DFT results

Compound & Symmetry & System & Theory & Remark & Result \\
\hline
AgInW2O8 & P2/c & O vacancy, site 4g at 0.15 0.13 0.62 & r2SCAN with HSE06 band edges & - & emission FWHM at 300 K for hole capture in charge state +1 0.62 eV \\
rutile stannic oxide & - & substitutional barium on the tin site & r2SCAN with HSE06 band edges & further charges may be stable & emission FWHM at 300 K for hole capture in charge state -2 0.42 eV \\
defect chalcopyrite zinc aluminum selenide & - & zinc-on-aluminum antisite defect, site 2b at 0 0 0.5 & r2SCAN with HSE06 band edges & further charges may be stable & full width at half maximum of the emission band at 300 K for electron capture at charge 0 0.40 eV \\
ilmenite magnesium metastannate & - & magnesium monovacancy & r2SCAN with HSE06 band edges & - & full width at half maximum of the emission band at 300 K for electron capture at charge -1 0.67 eV \\
LiSi$_{2}$N$_{3}$ & Cmc2$_{1}$ & silicon-on-lithium antisite defect & r2SCAN with HSE06 band edges & - & full width at half maximum of the emission band at 300 K for electron capture at charge +2 0.72 eV \\
PtF4 & Fdd2 & F vacancy, site 16b at 0.12 0.09 0.78 & r2SCAN with HSE06 band edges & further charges may be stable & emission FWHM at 300 K for hole capture in charge state -1 0.37 eV \\
YSi$_{3}$N$_{5}$ & P2$_{1}$2$_{1}$2$_{1}$ & native silicon interstitial & r2SCAN with HSE06 band edges & - & full width at half maximum of the emission band at 300 K for electron capture at charge +2 0.63 eV \\
RbDyS$_{2}$ & R$\bar{3}$m & rubidium-on-dysprosium antisite defect & r2SCAN+rVV10 with HSE06 band edges & further charges may be stable & full width at half maximum of the emission band at 300 K for electron capture at charge -1 0.40 eV \\
α-trisilicon tetranitride & - & interstitial arsenic & DD-RSH-CAM & further charges may be stable & full width at half maximum of the emission band at 300 K for electron capture at charge +1 0.81 eV \\
tetragonal zirconium oxide & - & substitutional cobalt on the zirconium site & DD-RSH-CAM & further charges may be stable & full width at half maximum of the emission band at 300 K for electron capture at charge -1 0.77 eV \\
HfSiO4 & I41/amd & interstitial Al & hybrid DFT (HSE06) & - & emission FWHM at 300 K for hole capture in charge state 0 0.68 eV \\
stannite CuZn$_{2}$InSe$_{4}$ & - & substitutional chromium on the zinc site & r2SCAN with HSE06 band edges & - & full width at half maximum of the emission band at 300 K for electron capture at charge +1 0.22 eV \\
WOF4 & I4 & Cl on O's site & r2SCAN+rVV10 with HSE06 band edges & further charges may be stable & emission FWHM at 300 K for hole capture in charge state 0 0.63 eV \\
La$_{3}$AlO$_{6}$ & Cmc2$_{1}$ & oxygen monovacancy, site 8b at 0.16 0.01 0.27 & r2SCAN with HSE06 band edges & - & emission FWHM at 300 K for hole capture in charge state +1 0.57 eV \\
Na$_{5}$Hf$_{2}$F$_{13}$ & C2/m & substitutional scandium on the hafnium site & r2SCAN with HSE06 band edges & further charges may be stable & full width at half maximum of the emission band at 300 K for electron capture at charge 0 1.05 eV \\
alpha-SnS & Pnma & In on Sn's site & r2SCAN+rVV10 with HSE06 band edges & - & full width at half maximum of the emission band at 300 K for electron capture at charge 0 0.33 eV \\